{"formula": "tetragonal ordered InP₀.₅As₀.₂₅Sb₀.₂₅", "sg": "P-42m, tetragonal", "xc": "AM05", "heat of formation [eV atom⁻¹]": -0.15}
{"formula": "LiCo3CrS5", "sg": "R-3m", "xc": "DFT (r2SCAN)", "heat of formation [eV atom⁻¹]": -0.78}
{"formula": "monoclinic ZnTa₂O₆", "sg": "P2₁/c, monoclinic", "xc": "DFT (r2SCAN)", "heat of formation [eV atom⁻¹]": -2.77}
{"formula": "CaCu3Ni4O12", "sg": "Im-3", "xc": "DFT (r2SCAN)", "heat of formation [eV atom⁻¹]": -1.14}
{"formula": "tetragonal LiTiF₄", "sg": "I4₁/a, tetragonal", "xc": "DFT (r2SCAN)", "heat of formation [eV atom⁻¹]": -3.48}
{"formula": "Tl4Al3Ge3O12Cl", "sg": "P21", "xc": "DFT (r2SCAN)", "heat of formation [eV atom⁻¹]": -2.05}
{"formula": "rhombohedral LiMo₆S₈", "sg": "R-3, rhombohedral", "xc": "DFT (r2SCAN)", "heat of formation [eV atom⁻¹]": -0.88}
{"formula": "rhombohedral Ti₃CN", "sg": "R3m, rhombohedral", "xc": "DFT-PBE", "remark": "doubtful: it includes the strain energy of another functional's geometry", "heat of formation [eV atom⁻¹]": -1.13}
{"formula": "tetragonal Mg₂Ru₂Al", "sg": "I4/mmm, tetragonal", "xc": "DFT (r2SCAN)", "heat of formation [eV atom⁻¹]": -0.24}
{"formula": "cubic Tm₂YbMg", "sg": "Fm-3m, cubic", "xc": "DFT-PBE", "heat of formation [eV atom⁻¹]": 0.02}
{"formula": "hexagonal Ta₂Ir₂B₇", "sg": "P-6m2, hexagonal", "case": "spin-restricted", "xc": "DFT-PBE", "heat of formation [eV atom⁻¹]": -0.41}
{"formula": "wurtzite-derived ZnSiN₂", "xc": "r²SCAN+rVV10", "heat of formation [eV atom⁻¹]": -1.02}
{"formula": "hexagonal TiP", "sg": "P6₃/mmc, hexagonal", "xc": "PET-MAD-S 1.6 (machine-learned potential)", "remark": "doubtful: it relaxed to a cell whose proportions differ from the given one's by over 8%", "heat of formation [eV atom⁻¹]": -1.29, "expt.": "TiP (hexagonal, P63/mmc): formation enthalpy = -283 kJ/mol (298 K)"}
{"formula": "Cs3Bi2Br9", "sg": "R3m", "xc": "r²SCAN+rVV10", "heat of formation [eV atom⁻¹]": -1.43}
{"formula": "rhombohedral La₂Ni₉Zn₈", "sg": "R-3m, rhombohedral", "xc": "DFT (r2SCAN)", "heat of formation [eV atom⁻¹]": -0.24}
{"formula": "orthorhombic Li₃CrO₄", "sg": "Pmn2₁, orthorhombic", "xc": "r²SCAN+U", "heat of formation [eV atom⁻¹]": -2.17}
{"formula": "Li4Al4Si4H", "sg": "R3m", "xc": "DFT (r2SCAN)", "heat of formation [eV atom⁻¹]": -0.11}
{"formula": "tetragonal Li₃Pb₂", "sg": "P4/mmm, tetragonal", "xc": "DFT (r2SCAN)", "heat of formation [eV atom⁻¹]": -0.29}
{"formula": "cubic Cs₂MgSiCl₆", "sg": "Fm-3m, cubic", "xc": "r²SCAN+rVV10", "heat of formation [eV atom⁻¹]": -1.86}
{"formula": "hexagonal YIr₅", "sg": "P6/mmm, hexagonal", "xc": "DFT (r2SCAN)", "heat of formation [eV atom⁻¹]": -0.30}
{"formula": "U2Rh2Sn", "sg": "P4/mbm", "xc": "DFT-PBE", "heat of formation [eV atom⁻¹]": -0.46}
{"formula": "rhombohedral Mn₃MoO₆", "sg": "R3, rhombohedral", "xc": "r²SCAN+U", "heat of formation [eV atom⁻¹]": -2.01}
{"formula": "VRuSi", "sg": "F-43m", "xc": "DFT (LDA)", "heat of formation [eV atom⁻¹]": -0.25}
{"formula": "TiTa2Ru3", "sg": "P4/mmm", "xc": "r²SCAN+rVV10", "remark": "doubtful: it includes the strain energy of another functional's geometry", "heat of formation [eV atom⁻¹]": -0.51}